Computed values

[SOGGA11] Ir2GeSb (#26): cell volume = 140.9 Å³, number of atoms in the cell = 8